Calculated properties

formula, space group, method, remark, result
TlGdSe2, R-3m, DFT-r2SCAN, -, magnetic moment 0.00 μB per formula unit
CoFe₂Mn, "Immm, No. 71", DFT-PBE, another spin order may be lower, magnetic moment 7.98 μB/formula unit
CoZnLi₂F₆, "R3, No. 146", r2SCAN+U, -, magnetic moment 3.0 μB per formula unit
Os₃CaP₃, "Fmmm, No. 69", r2SCAN+rVV10, -, total spin moment per formula unit 0.00 μB
NaV2O4F, Pmmn, DFT-HSE06, -, total spin moment 0.00 μB/formula unit
Fe₂Ca₇O₉, "P3̄m1, No. 164", r2SCAN+U, -, magnetic moment 0.00 μB per formula unit
CuCaN, "P4/mmm, No. 123", r2SCAN+rVV10, -, magnetic moment per formula unit 0.00 μB
Ti₃Ni₂N₃, "I4/mmm, No. 139", DFT-PBEsol, -, magnetic moment 0.00 μB/formula unit
PtCo₄Fe, "F4̄3m, No. 216", TM, another spin order may be lower, magnetic moment per formula unit 10.28 μB
CaB₃C₄N, "P6̄m2, No. 187", DFT-HSE06, -, total magnetic moment 0.00 μB/formula unit
YLiS₂, "R3̄m, No. 166", r2SCAN+rVV10, -, total magnetic moment 0.00 μB/formula unit
NbTaBa₂O₆, "Fm3̄m, No. 225", r2SCAN+rVV10, -, net moment 0.00 μB/formula unit
RuLaGeSi, "Cmcm, No. 63", DFT-r2SCAN, -, magnetic moment 0.00 μB/formula unit
NaMgF3, R3c, r2SCAN+U, -, total magnetic moment 0.00 μB per formula unit
Bi₂TeSe, "R3̄m, No. 166", r2SCAN+rVV10, -, total spin moment per formula unit 0.00 μB
Fe₄Mn₃TlO₁₂, "C2/m, No. 12", PBE+U, another spin order may be lower, total magnetic moment per formula unit 4.0 μB